Calculated properties

Within DFT-r2SCAN, Cu3SrBa2As3 [R32, No. 155] (R32 ordering, 58% unlike pairs) is found to have a formation energy of -0.9 eV per atom. Bi2Pd3Ca2 [C2/m, No. 12] was studied in DFT-r2SCAN, where its spectral width of the indefinite-permittivity range equals 0.00 eV and its average imaginary part of the interband relative permittivity (800–2500 nm) equals 28. Within DFT-r2SCAN, GaRuThH2 (0001) [P63/mmc, No. 194] is found to have an E_vac − EF of 2.4 eV. Ru5CrNb6 [Cmmm, No. 65] was studied in DFT-r2SCAN, where its free-carrier plasma energy without interband screening equals 3.85 eV, its minimum Drude plasma frequency over polarization directions equals 3.05 eV, its lowest volume plasmon energy Ep equals 10.70 eV, its fraction of incident sunlight absorbed by an opaque specimen equals 37 %, its fraction of daylight transmitted by a 10-nm-thick film equals 11 % and its spectral width of the indefinite-permittivity range equals 0.00 eV. Within HSE06 + SOC, holes in Se2S [C2] is found to have a Seebeck coefficient at 900 K and a carrier concentration of 1e+18 cm⁻³ of 718 μV/K, a Seebeck coefficient at 900 K and a carrier concentration of 1e+19 cm⁻³ of 520 μV/K, a Seebeck coefficient at 900 K and a carrier concentration of 1e+20 cm⁻³ of 322 μV/K and a Seebeck coefficient at 900 K and a carrier concentration of 1e+21 cm⁻³ of 134 μV/K. Within DFT-r2SCAN, Co2Y2Ge3 [Cmcm, No. 63] is found to have a formation energy of -0.6 eV per atom. the GaSb(110)/RbLaSe2(10-14) heterointerface was studied in r²SCAN+rVV10 with HSE06 band edges, where its VBO (GaSb − RbLaSe2) equals 1.41 eV and its CBO (GaSb − RbLaSe2) equals -0.847 eV. Within DFT-r2SCAN, Cu8SrAs4 [I4/m, No. 87] is found to have a volume per atom of 16 Å3/atom. Within DFT-r2SCAN, B2 YCd [Pm-3m] is found to have a modulus of rigidity (G) of 31.3 GPa, an E-modulus of 80.3 GPa, a Poisson's ratio σ of 0.28, a calculated density of 6.40 g/cm3, a bulk modulus of 61.6 GPa and a Ranganathan–Ostoja-Starzewski anisotropy index of 1.4. Within DFT-r2SCAN, Pd2Fe2TiHf2As4 [Pm, No. 6] is found to have a plasma frequency of 1.26 eV, an RMS Fermi velocity of 2.56 ×10⁵ m/s, a product of electrical resistivity ρ and carrier mean free path λ of 82.8 ×10⁻¹⁶ Ω m², a smallest principal plasma frequency of 0.76 eV, an ωp,max of 1.54 eV and a best-axis ρλ of 56.5 ×10⁻¹⁶ Ω m². Ga2B4As3Sb3 [P3m1, No. 156] (+1% equibiaxial strain in (0001)) was studied in DFT-r2SCAN, where its perpendicular strain ε⊥ along the (0001) normal equals -0.308 %. Within DFT-r2SCAN, ZnTiZr2C [P4/mmm, No. 123] is found to have an EFG tensor eigenvalue Vzz for C of -0.39 ×10²¹ V/m² and a C-site field-gradient asymmetry parameter of 0.00. PoBiBr [P3m1, No. 156] (+1% uniaxial strain parallel to [11-20]) was studied in optB88-vdW, where its volume per atom equals 37 Å3/atom. In2Au2Mg2Ca [R-3m, No. 166] was studied in DFT-r2SCAN, where its theoretical bandgap energy equals 0.0 eV. Within DFT-r2SCAN, TaNiAu [Imm2] is found to have a spectral reflectance R(λ) at 450 nm of 55 %, a spectral reflectance R(λ) at 550 nm of 50 %, a spectral reflectance R(λ) at 633 nm of 49 % and a spectral reflectance R(λ) at 650 nm of 49 %. Holes in Ba4ZrTi3O12 [I4mm] was studied in HSE06 + SOC, where its Seebeck coefficient at 900 K and a carrier concentration of 1e+18 cm⁻³ equals 782 μV/K, its Seebeck coefficient at 900 K and a carrier concentration of 1e+19 cm⁻³ equals 584 μV/K, its Seebeck coefficient at 900 K and a carrier concentration of 1e+20 cm⁻³ equals 386 μV/K and its Seebeck coefficient at 900 K and a carrier concentration of 1e+21 cm⁻³ equals 199 μV/K. Within DFT-r2SCAN, Pd3Pt3Ag2 [C2/m] is found to have an average imaginary part of the interband relative permittivity (800–2500 nm) of 60. SmPS4 [I41/acd, No. 142] (600 K) was studied in DFT-r2SCAN, where its heat-carrier mean free path (median) equals 34 nm, its median vg of heat-carrying phonons equals 2.4 km s⁻¹ and its median phonon scattering time for heat-carrying modes equals 12 ps. ammonium carbamodithioate [Pca21, No. 29] was studied in DFT-r2SCAN, where its non-SOC r2SCAN band gap equals 2.91 eV. Within DFT-r2SCAN, ZnNiSrGe2 [I-4m2, No. 119] is found to have an optical dielectric constant (real part, 633 nm) of 7.8 and an imaginary part of the dielectric function at 633 nm of 12. SnAg5Se5 [C2/m, No. 12] was studied in DFT-r2SCAN, where its volume-normalised absorption cross-section of a small spherical particle in water over 400–700 nm equals 13 μm²/μm³ and its volume-normalised absorption cross-section of a small spherical particle in water over 700–1350 nm equals 13 μm²/μm³. Within r²SCAN+rVV10 with HSE06 band edges, the SrTe(100)/CuCl(100) heterointerface is found to have a VBO (SrTe − CuCl) of 0.01 eV and a CBO (SrTe − CuCl) of -0.15 eV. Within DFT-r2SCAN, Ag3Pd2Sr4 [C2/m, No. 12] is found to have a volume-normalised absorption cross-section of a small spherical particle in water over 400–700 nm of 40 μm²/μm³ and a volume-normalised absorption cross-section of a small spherical particle in water over 700–1350 nm of 6.8 μm²/μm³. Within r²SCAN+rVV10, V3MoS8 [Cm] (at 600 K) is found to have a heat-carrier mean free path (median) of 34 nm, a median vg of heat-carrying phonons of 3.7 km s⁻¹ and a median phonon scattering time for heat-carrying modes of 7.6 ps.